Calculated properties

r2SCAN gives chalcopyrite CdSiP2 a unit cell volume of 339.9 Å³ and a number of formula units Z of 4.
vdW-DF-cx predicts that LaBiAl2O6 [I-42m, no. 121] has a conventional cell volume of 217.8 Å³ and a number of atoms in the cell of 20.
HSE06 predicts that In5Zn [Cmmm, no. 65] has a unit-cell volume (Z = 2) of 299.9 Å³.
r²SCAN+rVV10 predicts that K4MgI6 [Im-3m, no. 229] has a cell volume V of 968.9 Å³ and a number of atoms in the cell of 22.
MACE-MPA-0 (machine-learned potential) predicts that BaHOBr [P6_3mc, no. 186] has a volume of the unit cell of 196.7 Å³, a number of formula units Z of 2 and a volume per atom of 24.58 Å³.
SCAN gives Au2Sn [Fm-3m] a cell volume (12 atoms) of 259.2 Å³.
r2SCAN gives NaLiMg2Bi2 [P-3m1] a volume of the unit cell of 158.8 Å³ and a number of formula units Z of 1.
r2SCAN gives Bi2GeO5 [Cmc2_1, no. 36] a cell volume V (32 atoms) of 469.8 Å³.
r2SCAN gives BaAu2Zn6 [P4/mmm, no. 123] a unit-cell volume of 170.1 Å³ and a number of formula units Z of 1.
r2SCAN gives PtBe2 [I4/mmm] a unit cell volume of 62.46 Å³ and a number of atoms in the cell of 6.
rev-vdW-DF2 predicts that Ti2AgH2 [I4/mmm, no. 139] has a unit cell volume of 109.6 Å³ and a number of atoms in the cell of 10.
PET-OMat-S (machine-learned potential) gives AgIn3 [P4/mmm, no. 123] a cell volume (Z = 1) of 97.80 Å³ and a volume per atom of 24.45 Å³.
vdW-DF3-opt2 gives BN [Fmm2, no. 42] a conventional cell volume (Z = 4) of 71.34 Å³ and a volume per atom of 8.918 Å³.
PBEsol predicts that Pb3Cd2SeTe4 [R-3m] has a cell volume (hexagonal axes) of 892.1 Å³ and a number of atoms in the cell of 30.
r²SCAN+rVV10 gives Be10P2Se7 [P3m1, no. 156] a unit cell volume of 304.4 Å³ and a number of formula units Z of 1.
r2SCAN gives HfTaN [P3m1] a unit cell volume (3 atoms) of 42.79 Å³.
r2SCAN gives Ca8Se7 [Fm-3m, no. 225] a unit cell volume (Z = 4) of 1653 Å³.
PBEsol predicts that Au2InSn [I-4m2, no. 119] has a unit-cell volume (8 atoms) of 163.2 Å³.
r²SCAN+rVV10 predicts that Sn2SeS [R3m, no. 160] has a unit-cell volume (hexagonal axes) of 328.6 Å³ and a number of formula units Z of 3.
optB88-vdW predicts that AgBiO2 [R-3m, no. 166] has a volume of the conventional unit cell (hexagonal axes) of 232.0 Å³, a number of formula units Z of 3 and a volume per atom of 19.34 Å³.
r²SCAN+D3(BJ) gives PoHgSe2 [C2/m] a volume of the conventional unit cell of 229.1 Å³ and a number of formula units Z of 2.
SevenNet-l3i5 (machine-learned potential) predicts that PtCo5Al6 [Cmmm] has a volume of the unit cell of 291.2 Å³ and a number of atoms in the cell of 24.
PBE predicts that Pb2SnZr3O9 [P4/mmm] has a conventional cell volume (Z = 1) of 219.5 Å³ and a volume per atom of 14.64 Å³.
PBEsol gives C14 YOs2 a volume of the unit cell of 209.6 Å³ and a number of atoms in the cell of 12.
PBE+D3(BJ) gives HfSSe [P3m1] a cell volume of 68.58 Å³ and a number of formula units Z of 1.
r2SCAN gives U3Si [I4/mcm] a volume of the unit cell of 302.8 Å³, a number of formula units Z of 4 and a volume per atom of 18.93 Å³.
PBE+D3(BJ) predicts that HfCl3 [P6_3/mcm, no. 193] has a unit-cell volume of 203.3 Å³ and a number of formula units Z of 2.
LAK gives Ta2NbN3 [P-6m2, no. 187] (remark: doubtful: the pseudopotential, basis or grid may have caused an error) a unit cell volume (Z = 2) of 134.4 Å³.
HSE12s gives Ag2CuAl9 [P-3m1, no. 164] a volume of the conventional unit cell (Z = 1) of 196.0 Å³.
HSE06 predicts that α-Na3PS4 has a volume of the conventional unit cell of 346.1 Å³, a number of atoms in the cell of 16 and a volume per atom of 21.63 Å³.
PET-OMat-S (machine-learned potential) gives BaMoV2O8 [P-3m1] a unit cell volume (Z = 1) of 202.8 Å³ and a volume per atom of 16.90 Å³.
r2SCAN gives Mg2Be3S4Se [Imm2, no. 44] a volume of the unit cell (Z = 2) of 360.8 Å³.